First-principles data

CuAgBi (space group P3) | r²SCAN+rVV10 | unit-cell volume (72 atoms): 1514 Å³ | volume per atom: 21.03 Å³
Cs₄GeSi₂Sn (space group C2/c) | r²SCAN+rVV10 | unit-cell volume: 2495 Å³ | number of formula units Z: 8